{"compound": "Na₃VO₄·3H₂O", "space_group": "R3", "method": "DFT-r2SCAN", "vib. entropy (100 K) [J/(mol K)]": 66, "vib. entropy (200 K) [J/(mol K)]": 175, "vib. entropy (298 K) [J/(mol K)]": 267, "vib. entropy (600 K) [J/(mol K)]": 468, "vib. entropy (1000 K) [J/(mol K)]": 641}
{"compound": "Ag₂Cu₂O₃", "space_group": "I4₁/amd", "method": "DFT-r2SCAN", "heat capacity at 50 K and constant volume [J/(mol K)]": 44.1, "heat capacity at 100 K and constant volume [J/(mol K)]": 78.4, "heat capacity at 200 K and constant volume [J/(mol K)]": 121.8, "heat capacity at 298 K and constant volume [J/(mol K)]": 144.2, "heat capacity at 600 K and constant volume [J/(mol K)]": 165.9, "heat capacity at 1000 K and constant volume [J/(mol K)]": 171.5}